Computed values

Compound, Space group, Case, Theory, Remark, Arrhenius activation energy of fluorine diffusivity in the pristine bulk crystal from MD simulations using a DFT-corrected machine-learning potential [eV]
Al1 Ba3 F5 Sn1, R-3m, "element: F, temperature: 800, vacancies: 0", "PET-MAD corrected by r²SCAN, by classical dynamics", the mean slope of a curved Arrhenius plot, 0.87